Computed values

r²SCAN run on HgMg₅Si (P4/mmm) finished: density = 4.01 g/cm³, decomposition energy (negative if stable) = 72 meV atom⁻¹, cohesive energy per atom = 2.07 eV per atom, density of states at the Fermi level = 0.26 per eV per atom
r2SCAN with spin–orbit coupling run on CdMn2Cl6 (P-31m) finished: magnetocrystalline anisotropy constant = -0.18 MJ/m³, magnetic anisotropy ΔE = -0.12 meV per magnetic atom
M11-L run on AuPt₂Sc (P4/mmm) finished: electronic DOS in a window of about ±0.2 eV centered on the Fermi energy = 0.325 states/eV per atom, mean magnitude of the group velocity on the Fermi surface = 2.621 10⁵ m/s
r²SCAN run on GdIrAl2 (Cmcm) finished: net magnetization = 1.88 Bohr magnetons per atom